compound  symmetry  system  functional  median mean free path (MFP) of heat-conducting phonons [nm]  κ-weighted median phonon speed [km/s]  median heat-carrier lifetime [ps]
Y2O2Te  Fddd  at 300 K  r²SCAN  20  2.3  9.6
K2LaCl5  Pnma  at 300 K  r2SCAN+rVV10  11  1.8  5.6
MoTbB4  #55  at 300 K  r²SCAN  250  4.3  53
Ga2Mn3O8  #12  at 300 K  r2SCAN+U  71  3.7  16
Sr-celsian (strontium aluminosilicate)  #15  at 300 K  r²SCAN  1.9  2.1  1.0
DyAl3(BO3)4  R32  at 300 K  r²SCAN  21  3.3  5.9
Rb2AgPS4  P-1  at 300 K  r2SCAN+rVV10  13  1.6  7.3
Sr9Ni7O21  R-3c  at 300 K  r2SCAN+U  18  3.0  6.6
ordered Mg0.75Zn0.25O  #215  at 300 K  r²SCAN  68  4.4  17
Zn3MoN4  Pmn21  at 600 K  r²SCAN  89  3.0  23
BiYO3  #62  at 600 K  r²SCAN  15  2.2  7.0
yttrium niobate  #13  at 600 K  r²SCAN  8.0  3.3  2.2
CsZn4As3  P4/mmm  at 300 K  r²SCAN  8.3  1.8  6.1
Sr4RhNbO8  Cmmm  at 300 K  r²SCAN  9.7  3.2  2.9
CoPO4  Pnma  at 300 K  r2SCAN+U  32  3.5  9.0
La3Sc5O12  Ia-3d  at 600 K  r²SCAN  42  3.3  9.2
antimony sulfobromide  #62  at 300 K  r2SCAN+rVV10  10  1.7  6.3
MgNi2O3  Immm  at 300 K  r2SCAN+U  320  4.3  68
LiInSi2O6  C2/c  at 300 K  r²SCAN  40  3.6  11
AlScCO  #186  at 300 K  r²SCAN  56  5.3  9.7
GaFeMn2O6  #1  at 600 K  r2SCAN+U  12  3.7  2.7
CuMgRhF6  P42nm  at 300 K  r²SCAN  17  2.4  5.6
GaYTeO6  #163  at 600 K  r²SCAN  24  3.4  5.8
Cd4TeSe2S  #121  at 300 K  r2SCAN+rVV10  160  1.8  81
CrGaPt2O8  #65  at 300 K  r²SCAN  84  3.7  20
Sr3Ga3Ge2TaO14  #150  at 600 K  r²SCAN  2.6  2.2  1.4
MgBi2Se4  #166  at 300 K  r2SCAN+rVV10  19  1.6  13
InSbSe  #8  at 300 K  r2SCAN+rVV10  37  1.4  26
Cu2FeSiS4  Pmn21  at 600 K  r²SCAN  67  2.7  20
Re6Sr2S11  #167  at 600 K  r²SCAN  22  1.9  10
CuAl2-type Ta2Ni  I4/mcm  at 600 K  r²SCAN  24  2.3  12
Sr2GeAsN  #11  at 600 K  r²SCAN  7.3  2.1  3.3